Li2Ag2TiS4 in I-42m; HSE06; magnetic moment per atom 0.00 μ_B/atom